First-principles data

Formula	Space group	Method	Remark	Result
MgCN2	#166	r2SCAN meta-GGA	-	volume of the unit cell (hexagonal axes, 12 atoms) 130.3 Å³
ordered Sn0.2Ge0.8Se	#8	DFT (PBEsol)	-	cell volume V 456.3 Å³; number of atoms in the cell 20; volume per atom 22.82 Å³
TlH2AsO4	I-42d	r2SCAN meta-GGA	-	cell volume (Z = 4) 442.6 Å³
Nb5CrN6	#12	HSE06 hybrid DFT	not the ground state	unit cell volume (24 atoms) 246.5 Å³